Computed values

Formula  Symmetry  Theory  Worst-axis resistivity scaling figure of merit ρ<sub>0</sub> × λ [×10⁻¹⁶ Ω m²]
Y<sub>4</sub>RhPt<sub>3</sub>  Pmm2  r²SCAN  29.2